Compound; Space group; Theory; Result
HgCu₂Zr; No. 225; DFT-PBE; conventional cell volume (16 atoms) 263.7 Å³
Bi₂LiCsO₆; No. 146; DFT-PBEsol; "conventional cell volume (hexagonal axes) 445.6 Å³; number of formula units Z 3; volume per atom 14.85 Å³"
Si3Ge; C2/m; GFN1-xTB (tight binding); "unit cell volume 360.9 Å³; number of formula units Z 4; volume per atom 22.55 Å³"
Y₂Sc₅N₇; No. 166; DFT-PBE; unit cell volume (hexagonal axes, 42 atoms) 522.1 Å³
Pd₂TbGe; No. 62; DFT-r2SCAN; "unit cell volume 291.8 Å³; number of formula units Z 4"
Pb4C3Ge; P3m1; vdW-DF-cx; "cell volume V 177.9 Å³; number of atoms in the cell 8"
PdV₂; No. 69; SCAN+rVV10; "conventional cell volume 162.4 Å³; number of atoms in the cell 12; volume per atom 13.53 Å³"
WLiCsO₄; No. 159; DFT-r2SCAN; "unit cell volume 273.3 Å³; number of atoms in the cell 14; volume per atom 19.52 Å³"
CdBa₂As₂; No. 36; optB86b-vdW; "unit cell volume 641.4 Å³; number of atoms in the cell 20"
PdCu₄O₈; No. 216; DFT-PBEsol; "conventional cell volume 569.8 Å³; number of atoms in the cell 52; volume per atom 10.96 Å³"
CoMn₂Ge₂; No. 139; DFT-r2SCAN; "unit cell volume 135.7 Å³; number of formula units Z 2; volume per atom 13.57 Å³"
AgNiMg₅; No. 123; DFT-r2SCAN; "cell volume V 134.9 Å³; number of formula units Z 1"